Calculated properties

Compound & Space group & Method & Mean interband ε2 from 800 to 2500 nm \\
\hline
SrSnP & P4/nmm, #129 & r2SCAN+rVV10 & 4.6 \\
NbZn & P4/mmm, #123 & r2SCAN & 23 \\
TiNb$_{2}$B$_{4}$ & Immm, #71 & r2SCAN & 37 \\
NaSr2 & I4/mmm & r2SCAN & 24 \\
YPtAl3 & I4mm & r2SCAN & 36 \\
Nb$_{7}$P$_{4}$ & C2/m, #12 & r2SCAN & 54 \\
FeAl2 & Cmcm & r2SCAN & 18 \\
MnCoRh$_{4}$Ga$_{2}$ & P4/mmm, #123 & r2SCAN & 24 \\
Sr$_{2}$InAs$_{2}$ & Cmc2$_{1}$, #36 & r2SCAN+rVV10 & 4.0 \\
ordered Ba$_{0.5}$Ca$_{0.5}$InSn & P$\bar{3}$m1 & r2SCAN & 12 \\
BaInAl & Pnma, #62 & r2SCAN & 24 \\
La$_{2}$RhPdAu & P2$_{1}$/m, #11 & r2SCAN & 31 \\
Hf$_{3}$RhSi$_{3}$ & Cmcm, #63 & r2SCAN & 41 \\
Ti$_{5}$Tc$_{4}$Cu & P4/mmm, #123 & r2SCAN & 35 \\
Ta$_{4}$MoMn & P4/mmm, #123 & r2SCAN & 35 \\
HfAuIn$_{2}$ & P4/mmm, #123 & r2SCAN & 22 \\
IrGaGe$_{2}$ & Cmcm, #63 & r2SCAN & 20 \\
Hf$_{2}$AuC & Cmcm, #63 & r2SCAN & 30 \\
Rh$_{2}$InSi & Cmcm, #63 & r2SCAN & 26 \\
Li$_{2}$Sn & Cmcm, #63 & r2SCAN & 19 \\
CoPt$_{3}$ & C2/m, #12 & r2SCAN & 61 \\
Ti$_{2}$Ni$_{3}$Cu$_{2}$ & C2/m, #12 & r2SCAN & 30 \\
GdCoC2 & Amm2 & r2SCAN & 16 \\
FrAmS$_{2}$ & R$\bar{3}$m, #166 & r2SCAN+rVV10 & 1.6 \\
Zr3ZnC & Cmmm & r2SCAN & 30 \\
Sr2PdSn2 & C2/m & r2SCAN & 17 \\
ZrAuZnGa & Pmmm, #47 & r2SCAN & 26 \\
HfPd$_{14}$Zn & P4/mmm, #123 & r2SCAN & 49 \\
La$_{5}$AsSe$_{4}$ & I4/mmm, #139 & r2SCAN+rVV10 & 3.2 \\
CaAu$_{2}$Ge & Pnma, #62 & r2SCAN & 37 \\
Sc$_{6}$GeTe$_{3}$Se$_{2}$ & C2/m, #12 & r2SCAN & 9.8 \\
ZrNbRu2 & P4/mmm & r2SCAN & 35 \\